PBEsol predicts that CsLaCdN2 (Cmc21) has a cell volume of 415.9 Å³ and a number of formula units Z of 4.
PBE+D3(BJ) gives InGaSe2 (Cm) a cell volume (32 atoms) of 856.5 Å³.